Calculations on monoclinic LaP₇ (space group No. 14) with DFT-r2SCAN yield a mean Bader charge (La) of 1.79 e and a mean Bader charge (P) of -0.26 e.

Calculations on PuSb2 (space group Cmce) with r²SCAN+rVV10 yield a mean Bader charge (Pu) of 1.33 e and a mean Bader charge (Sb) of -0.67 e.

With r²SCAN+rVV10, we obtain for monoclinic Ag₃SbSe₂S₂ (space group No. 5) a mean Bader charge (Ag) of 0.37 e, a mean Bader charge (Sb) of 1.35 e, a mean Bader charge (Se) of -0.52 e and a mean Bader charge (S) of -0.72 e.

Calculations on C5H5AuClOP (space group Fdd2) with r²SCAN+rVV10 yield a mean Bader charge (Au) of 0.13 e, a mean Bader charge (H) of 0.19 e, a mean Bader charge (C) of -0.20 e, a mean Bader charge (P) of 1.63 e, a mean Bader charge (O) of -1.19 e and a mean Bader charge (Cl) of -0.55 e.

Calculations on orthorhombic Cs₂PoOF₄ (space group No. 63) with DFT-r2SCAN yield a mean Bader charge (Cs) of 0.92 e, a mean Bader charge (Po) of 2.48 e, a mean Bader charge (O) of -1.15 e and a mean Bader charge (F) of -0.79 e.

With DFT-r2SCAN, we obtain for rhombohedral Zn₉La₂Sr (space group No. 166) a mean Bader charge (Sr) of 1.32 e, a mean Bader charge (La) of 1.15 e and a mean Bader charge (Zn) of -0.40 e.

Calculations on monoclinic ThNa₂GeS₄ (space group No. 10) with DFT-r2SCAN yield a mean Bader charge (Na) of 0.87 e, a mean Bader charge (Th) of 2.34 e, a mean Bader charge (Ge) of 0.92 e and a mean Bader charge (S) of -1.25 e.

With DFT-r2SCAN, we obtain for hexagonal Re₂Zr (space group No. 194) a mean Bader charge (Zr) of 1.65 e and a mean Bader charge (Re) of -0.83 e.

With r²SCAN+rVV10, we obtain for triclinic C₁₂H₁₀Cl₂HgN₂O₄ (space group No. 2) a mean Bader charge (N) of -1.30 e, a mean Bader charge (H) of 0.23 e, a mean Bader charge (Hg) of 0.98 e, a mean Bader charge (C) of 0.46 e, a mean Bader charge (O) of -1.24 e and a mean Bader charge (Cl) of -0.59 e.

Calculations on tetragonal GaZnCa₂ (space group No. 123) with DFT-r2SCAN yield a mean Bader charge (Ca) of 1.30 e, a mean Bader charge (Zn) of -1.20 e and a mean Bader charge (Ga) of -1.40 e.

Calculations on trigonal Tc₂MnKO₈ (space group No. 164) with DFT-r2SCAN yield a mean Bader charge (K) of 0.89 e, a mean Bader charge (Mn) of 1.69 e, a mean Bader charge (Tc) of 2.49 e and a mean Bader charge (O) of -0.95 e.

Calculations on Rb2LiRhH6 (space group P-3m1) with DFT-r2SCAN yield a mean Bader charge (Rb) of 0.82 e, a mean Bader charge (Li) of 0.87 e, a mean Bader charge (Rh) of 0.09 e and a mean Bader charge (H) of -0.43 e.

Calculations on LaAu4Ge2 (space group P42/mnm) with DFT-r2SCAN yield a mean Bader charge (La) of 1.63 e, a mean Bader charge (Au) of -0.44 e and a mean Bader charge (Ge) of 0.07 e.

With DFT-r2SCAN, we obtain for Sr2Pd4CuGa3 (space group P-4m2) a mean Bader charge (Sr) of 1.42 e, a mean Bader charge (Pd) of -0.84 e, a mean Bader charge (Cu) of -0.07 e and a mean Bader charge (Ga) of 0.20 e.

Calculations on cubic IrCaNaH₆ (space group No. 216) with DFT-r2SCAN yield a mean Bader charge (Na) of 0.85 e, a mean Bader charge (Ca) of 1.55 e, a mean Bader charge (Ir) of -0.07 e and a mean Bader charge (H) of -0.39 e.

Calculations on orthorhombic copper zinc silicon selenide (Cu₂ZnSiSe₄) (space group No. 31) with DFT-r2SCAN yield a mean Bader charge (Cu) of 0.42 e, a mean Bader charge (Zn) of 0.83 e, a mean Bader charge (Si) of 2.10 e and a mean Bader charge (Se) of -0.94 e.

Calculations on orthorhombic magnesium silicon nitride (space group No. 33) with DFT-r2SCAN yield a mean Bader charge (Mg) of 1.70 e, a mean Bader charge (Si) of 3.17 e and a mean Bader charge (N) of -2.44 e.

Calculations on rhombohedral Ir₂RhZr₄ (space group No. 166) with DFT-r2SCAN yield a mean Bader charge (Zr) of 1.57 e, a mean Bader charge (Rh) of -1.28 e and a mean Bader charge (Ir) of -2.50 e.

With DFT-r2SCAN, we obtain for monoclinic PuSc₂Na₃S₆ (space group No. 12) a mean Bader charge (Na) of 0.86 e, a mean Bader charge (Sc) of 1.89 e, a mean Bader charge (Pu) of 1.82 e and a mean Bader charge (S) of -1.36 e.

With DFT-r2SCAN, we obtain for triclinic GaPO₃Se (space group No. 1) a mean Bader charge (Ga) of 1.78 e, a mean Bader charge (P) of 3.16 e, a mean Bader charge (O) of -1.49 e and a mean Bader charge (Se) of -0.47 e.

With DFT-r2SCAN, we obtain for cubic PdFe₄Ta (space group No. 216) a mean Bader charge (Ta) of 1.20 e, a mean Bader charge (Fe) of -0.12 e and a mean Bader charge (Pd) of -0.71 e.

With DFT-r2SCAN, we obtain for hexagonal Pt₃Ca₂Si (space group No. 194) a mean Bader charge (Ca) of 1.37 e, a mean Bader charge (Pt) of -1.07 e and a mean Bader charge (Si) of 0.47 e.

Calculations on orthorhombic In₂AuNa (space group No. 63) with DFT-r2SCAN yield a mean Bader charge (Na) of 0.82 e, a mean Bader charge (Au) of -1.19 e and a mean Bader charge (In) of 0.18 e.

With DFT-r2SCAN, we obtain for hexagonal OsRaO₃ (space group No. 194) a mean Bader charge (Ra) of 1.66 e, a mean Bader charge (Os) of 1.86 e and a mean Bader charge (O) of -1.17 e.

Calculations on monoclinic NiB₄ (space group No. 8) with DFT-r2SCAN yield a mean Bader charge (Ni) of 0.32 e and a mean Bader charge (B) of -0.08 e.

With DFT-r2SCAN, we obtain for MgZn2-type Re₂Er a mean Bader charge (Er) of 1.52 e and a mean Bader charge (Re) of -0.76 e.

Calculations on Y8Te4SeS3 (space group R-3m) with r²SCAN+rVV10 yield a mean Bader charge (Y) of 1.65 e, a mean Bader charge (Te) of -1.44 e, a mean Bader charge (Se) of -1.74 e and a mean Bader charge (S) of -1.89 e.

Calculations on Na3PaF7 (space group Cm) with DFT-r2SCAN yield a mean Bader charge (Na) of 0.91 e, a mean Bader charge (Pa) of 2.90 e and a mean Bader charge (F) of -0.81 e.

Calculations on cubic BiNb₆Ta (space group No. 200) with DFT-r2SCAN yield a mean Bader charge (Ta) of -0.24 e, a mean Bader charge (Nb) of 0.22 e and a mean Bader charge (Bi) of -1.05 e.

Calculations on monoclinic Be₂BrCl₃ (space group No. 8) with r²SCAN+rVV10 yield a mean Bader charge (Be) of 1.72 e, a mean Bader charge (Br) of -0.82 e and a mean Bader charge (Cl) of -0.87 e.

With DFT-r2SCAN, we obtain for hexagonal Zn₃Ag₆La₂ (space group No. 189) a mean Bader charge (La) of 1.51 e, a mean Bader charge (Ag) of -0.42 e and a mean Bader charge (Zn) of -0.17 e.

With r²SCAN+rVV10, we obtain for monoclinic WTa₃Se₈ (space group No. 8) a mean Bader charge (Ta) of 1.66 e, a mean Bader charge (W) of 1.06 e and a mean Bader charge (Se) of -0.76 e.